[r2SCAN+rVV10] Y₈Ge₃Se₃S (space group R-3m): volume-normalized absorption cross section of a small nanosphere in water (400–700 nm) = 18 μm²/μm³, volume-normalized absorption cross section of a small nanosphere in water (700–1350 nm) = 8.7 μm²/μm³
[r²SCAN] MgPd₂Sb (space group P6₃/mmc): bare conduction-electron plasma energy E_p = 4.81 eV, lowest bare plasma energy over all polarisations = 4.29 eV, ħω of the lowest plasmon = 12.11 eV, solar-weighted absorptance of an optically thick sample = 49 %, fraction of daylight transmitted by a 10-nm-thick film = 28 %, width of the energy range where the principal components of Re ε differ in sign = 0.00 eV
[r²SCAN] RbN₂ (space group Immm): ΔH_f = -0.2 eV/atom
[r2SCAN+rVV10] hexagonal TaB₂(0001) grown on orthorhombic AuSn₄(010), coincidence cell 2: work of separation (WoS) = 3.15 J m-2, shortest interatomic distance across the interface = 2.87 Å, junction contact potential = 0.550 eV
[r²SCAN] Sr2IrSi3 (space group Fmmm): interband imaginary permittivity ε″ at 0.5 eV = 50, interband imaginary permittivity ε″ at 0.75 eV = 44, interband imaginary permittivity ε″ at 1 eV = 23, interband imaginary permittivity ε″ at 1.25 eV = 15, interband imaginary permittivity ε″ at 1.5 eV = 15, interband imaginary permittivity ε″ at 2 eV = 7.7
[HSE] FrNaSe (space group P4/nmm): calculated band gap E_g = 2.5 eV
[r2SCAN+rVV10] fcc Au(111) grown on wolframite NiWO₄(010): shortest interatomic distance across the interface = 2.59 Å, dipole-induced potential shift at the interface = 0.145 eV
[r2SCAN+rVV10] Rb2Li2ZrTe4 (space group C222): electron effective mass m* = 1.30 m_0
[GGA-PBEsol] Al₃PBi₂ (space group P3m1): ΔH_f = 0.0 eV/atom
[HSE] aluminum nitride, pair made of Be substituting for Al and Ca substituting for Al (remark: the host may rearrange around Be_Al–Ca_Al(+1)): total magnetic moment in charge state +1 = 1 μ_B
[r2SCAN+U+rVV10 shifted to the HSE06 gap] Ti₇Br₁₆ (space group P2₁/c): refractive index in the long-wavelength limit = 2.21, high-frequency dielectric constant ε_∞ = 4.87, refractive index at 589 nm = 1.88, long-wavelength birefringence = 0.242, birefringence (λ = 589 nm) = 0.359, direct absorption edge (α = 1 μm⁻¹) = 1.21 eV
[r2SCAN+rVV10] Ba₅PbI₄ (space group I4/m): interband imaginary permittivity ε″ at 0.5 eV = 9.2, interband imaginary permittivity ε″ at 0.75 eV = 3.0, interband imaginary permittivity ε″ at 1 eV = 2.5, interband imaginary permittivity ε″ at 1.25 eV = 4.9, interband imaginary permittivity ε″ at 1.5 eV = 5.8, interband imaginary permittivity ε″ at 2 eV = 4.9
[r²SCAN] LaCu₂Al₁₀ (space group Fmmm): 5d-projected local density of states at the Fermi level per eV per lanthanum atom = 0.63, 4f-projected local density of states at the Fermi level per eV per lanthanum atom = 0.19, 3d-projected local density of states at the Fermi level per eV per copper atom = 0.097, 3p-projected local density of states at the Fermi level per eV per aluminum atom = 0.27
[r2SCAN + spin-orbit coupling] GaAl3N4 (space group Pm), electrons: Seebeck coefficient (1e+18 cm⁻³ doping, 900 K) = -478 μV K⁻¹, Seebeck coefficient (1e+19 cm⁻³ doping, 900 K) = -283 μV K⁻¹, Seebeck coefficient (1e+20 cm⁻³ doping, 900 K) = -115 μV K⁻¹
[PET-MAD-S 1.6 (machine-learned potential)] Ca₂ZnCdSi₂ (space group C2/m): bulk modulus = 54 GPa
[r²SCAN] Ag₅Ga₂Sn (space group Immm): electron occupation of the 4d subshell per silver atom = 9.8, Ag 4d-band center vs. E_F (occupied states) = -5.15 eV, electron occupation of the 4s subshell per gallium atom = 1.4, Ga 4s-band center vs. E_F (occupied states) = -6.23 eV, electron occupation of the 4p subshell per gallium atom = 2.3, Ga 4p-band center vs. E_F (occupied states) = -3.76 eV
[MACE-MPA-0 (machine-learned potential)] Nb2GaC (space group R3m): lowest zone-centre optic mode frequency (negative when imaginary) = 95.04 cm⁻¹
[Stillinger-Weber (force field)] HgZn₃SSe₃ (space group P3m1): lowest zone-centre optic mode frequency (negative when imaginary) = 42.78 cm⁻¹
[OFR2] Zr₂MoSi₂ (space group P4/mbm): mean atomic volume = 17 A^3/atom
[r²SCAN] layered perovskite rubidium lanthanum tantalate: Fröhlich coupling constant α for holes = 7.77, averaged LO-phonon energy E_LO = 54 meV
[r2SCAN shifted to the HSE06 gap] IrPSe (space group P213): refractive index in the long-wavelength limit = 3.63, high-frequency dielectric constant ε_∞ = 13.2, refractive index at 589 nm = 4.06, direct absorption edge (α = 1 μm⁻¹) = 2.73 eV, calculated absorption onset energy minus bandgap = 0.47 eV, direct absorption edge (α = 10 μm⁻¹) = 2.98 eV
[HSE] Tb₂SiCl₂ (space group P-3m1), B substituting for Si (remark: 4f levels left out): acceptor ionization energy (0/-) = 0.03 eV, (0/-) CTL below the CBM = 0.16 eV
[r²SCAN] ordered V₅In₀.₅Ga₀.₅ (space group C2/m): D(E) averaged from about 0.4 eV below to about 0.4 eV above E_F = 0.901 states/eV per atom, maximum phonon frequency at Γ (simulation cell) = 333.5 cm⁻¹, E_mix (ref. V₅In and V₅Ga, both Cmmm) = 9.861 meV per atom
[r2SCAN+U] ordered CeI₀.₅Cl₂.₅ (space group Pm): mean atomic volume = 28 A^3/atom